When ScV2O6 in Cm, monoclinic is calculated with PBEsol+DMFT at 600 K, paramagnetic, the maximum DMFT instantaneous local moment √⟨m_z²⟩ is 1.62 μB, the maximum persistent local magnetic moment along one axis in the paramagnetic state (DMFT) is 0.99 μB and the paramagnetic bandgap Eg calculated with DMFT is 0.8 eV.
When the (100) facet of Heusler Ni2HfGa (half a plane of Ni termination above HfGa) is calculated with DFT-r2SCAN, the outward displacement of the outermost Ni atoms relative to the slab centre is -0.27 Å.
We ran DFT-r2SCAN on Ba2Au3Zn4Ge in P-4m2, tetragonal and found that its calculated E_gap is 0.00 eV.
When Ca4In3Ge4 in C2/m, monoclinic is calculated with DFT-r2SCAN, the C46 is 3.4 GPa.
We ran DFT-r2SCAN on InGaTe in Imma and found that its formation energy per atom is -0.20 eV atom⁻¹.
We ran GAM on MgVH6 in R-3m, rhombohedral and found that its net spin moment is 0.18 μ_B/atom.
When neutral V_Te in ordered CdS0.625Se0.125Te0.25 in Pmm2, orthorhombic (32-atom host supercell) is calculated with HSEsol, the calculated largest eigenvalue gap in the neighborhood of the Fermi level is 1.491 eV and the calculated energy gap between occupied and unoccupied states is 1.491 eV.
When Fe5Ir3 in Cmmm, orthorhombic is calculated with DFT-r2SCAN, the elastic shear modulus is 115 GPa, the E-modulus is 296 GPa, the lateral contraction ratio ν is 0.29, the ρ_calc is 13.5 g/cm3, the bulk modulus is 237 GPa and the elastic anisotropy index Aᵁ is 0.44.
When ordered CdS0.125Se0.875 in P3m1, trigonal is calculated with DFT-HSE06, the calculated E_gap is 1.58 eV.
We ran PET-OMat-S (machine-learned potential) on Ru2Si in P63/mmc, hexagonal and found that its formation energy per atom is -0.16 eV atom⁻¹.
We ran r2SCAN+D3 on rock-salt KCl and found that its unit-cell edge length a is 6.238 Å. Experiment gives it a = 6.27 Å (NaCl type).
We ran r2SCAN+rVV10 on K3Na3CdCl8 in R-3m, rhombohedral and found that its formation energy per atom is -2.05 eV atom⁻¹.
We ran DFT-r2SCAN on Mg3Rh2IrSn3 in P-62m, hexagonal and found that its shortest Mg–Ir distance is 2.65 Å, its shortest Mg–Rh distance is 2.73 Å and its shortest Ir–Sn distance is 2.80 Å.
When La3Ir3Ga in Cmcm, orthorhombic is calculated with DFT-r2SCAN, the absorptive part ε2 of the interband dielectric function averaged from 800 to 2500 nm is 44.
We ran DFT-r2SCAN on Sc2Nb4Si3C3 in C2/c, monoclinic and found that its average volume per atom is 14.4 Å^3/atom.
We ran HSE06 + SOC on Rb2Au3Tl in Pmma, orthorhombic and found that its undoped electrical conductivity over relaxation time at room temperature is 55 ×10¹⁸ per Ω m s, its undoped electrical conductivity over relaxation time at 600 K is 56 ×10¹⁸ per Ω m s and its undoped electrical conductivity over relaxation time at 900 K is 59 ×10¹⁸ per Ω m s.
When Cd4Hg2S4TeSe in P1, triclinic (+4.5% (001) biaxial strain) is calculated with DFT-PBEsol, the lowest zone-centre optic mode frequency (negative when imaginary) is 26.50 1/cm.
When BiCrSe2 in R-3m, rhombohedral is calculated with r2SCAN+rVV10, the n(Se 4p) per atom summed over filled states is 4.6 and the normalized first moment of the occupied Se 4p projected density of states about EF is -3.24 eV.
When body-centered cubic Ta is calculated with LAK, the DOS within ~0.2 eV of EF is 1.275 states/eV per atom and the mean Fermi velocity ⟨vF⟩ is 5.779 10⁵ m/s.
We ran PBEsol+DMFT on Cu3GaS4 in I-42m, tetragonal and found that its largest lasting magnetic moment of any d shell in the paramagnetic regime is 0.034 μB, its maximum instantaneous local moment of a d shell is 0.484 μB and its effective mass enhancement is 1.031.
We ran r2SCAN+rVV10 on Ba2(H2PO3)2(C2O4) in C2/c, monoclinic and found that its n(P 3p) per atom summed over filled states is 1.5, its VBM-referenced center of mass of the occupied P 3p partial DOS is -5.16 eV, its n(O 2p) per atom summed over filled states is 5.0 and its VBM-referenced center of mass of the occupied O 2p partial DOS is -2.79 eV.
We ran r2SCAN+U on SrCaMnF6 in P312, trigonal (remark: has imaginary modes; without LO-TO splitting) and found that its highest-frequency Γ mode without LO–TO splitting is 417 1/cm.
We ran DFT-r2SCAN on the (130) facet of BaAgScSe2S in Cmcm, orthorhombic (Ag termination above BaS) and found that its outward displacement of the outermost Ag atoms relative to the slab centre is -0.17 Å.
When CoSn-type RhPb is calculated with DFT-r2SCAN, the shortest Rh–Pb distance is 2.77 Å.
We ran DFT-r2SCAN on Tl4CdNb2O8 in P-4 and found that its calculated Kane energy at the minimum direct band gap is 1.43 eV.
We ran DFT-r2SCAN on Sc5HfN4 in C2/m, monoclinic and found that its (ρλ)_max (worst transport axis) is 49.8 ×10⁻¹⁶ Ω m².
When Ti2VAuC in P4/mmm, tetragonal is calculated with DFT-r2SCAN, the Vzz(Ti) is -10.8 ×10²¹ V/m², the asymmetry parameter η of the Ti EFG tensor is 0.01, the magnitude of CQ(Ti) is 64.5 MHz, the maximum titanium nuclear quadrupole resonance (NQR) frequency is 13.8 MHz, the Vzz(V) is -11.2 ×10²¹ V/m² and the asymmetry parameter η of the V EFG tensor is 0.02.
When BaZrTe3 in Pnma is calculated with r2SCAN+rVV10, the elastic shear modulus is 21.3 GPa, the E-modulus is 54.0 GPa, the lateral contraction ratio ν is 0.27, the ρ_calc is 6.06 g/cm3, the bulk modulus is 37.9 GPa and the elastic anisotropy index Aᵁ is 0.84.
When Ti8MnCu3 in P4/mmm, tetragonal is calculated with DFT-r2SCAN, the site-averaged Mn spin moment (incl. induced contributions) is 3.02 μB.
When Sr16Cu8O23 in P-1, triclinic is calculated with r2SCAN+U, the hull distance is 13 meV/atom and the ρ_calc is 5.43 g/cm3.
When CaPd2P in Cmcm, orthorhombic is calculated with DFT-r2SCAN, the (ρλ)_max (worst transport axis) is 22.9 ×10⁻¹⁶ Ω m².
When Ca8Fe3N8 in C2/m is calculated with DFT-r2SCAN, the average volume per atom is 15.8 Å^3/atom.